Computed values

Formula  Symmetry  Theory  Electron mean free path due to electron-phonon scattering at 300 K [nm]  Phonon-limited electrical resistivity at 300 K [μΩ-cm]
monoclinic GdFeNi₂  Cm  phonons alone in PBEsol, with the spins held in order, at 300 K  5.0  64.39